| crystal | space group | system | theory | result |
|---|---|---|---|---|
| monteponite (cadmium(II) oxide) | - | +1.5% biaxial strain parallel to (111), zero out-of-plane strain | PBEsol | lowest optical phonon at the zone centre (negative if imaginary) 224.9 cm⁻¹ |
| Li2MnO6Te | P-31c | - | r2SCAN+U | net magnetic moment 0.00 μB/atom |
| Mg2O3Zn | Immm | - | PBE0@PBE | calculated band gap 5.22 eV |
| FISn | Pnma | - | r2SCAN+rVV10 | density 5.13 g/cm³; energy above competing phases 52 meV/atom; cohesive energy 3.37 eV/atom |
| Cs3F6La | Fm-3m | - | PBE | net magnetic moment 0.00 μB/atom |
| GaInLa6 | P4/mmm | - | PBEsol | phonon-limited resistivity at 300 K 134.7 μΩ cm |
| Mo3NbTa | R3m | +1.2% [1-100] uniaxial strain | PET-OMat-S (machine-learned potential) | volume 16.7 Å³/atom |
| B2BeO8Sn4 | P-4 | - | r2SCAN | formation energy -1.86 eV/atom |
| H4Mn3O9Si2 | P31m | - | r2SCAN+U+rVV10 | calculated least direct gap 2.22 eV |
| Li8O10Sb2 | P-1 | - | HSE06 | calculated least direct gap 4.23 eV |
| NiYZn | P-62m | - | r2SCAN | formation energy -0.42 eV/atom |
| P2PmRu2 | I4/mmm | - | r2SCAN | shear modulus 95.7 GPa; Young's modulus 234 GPa |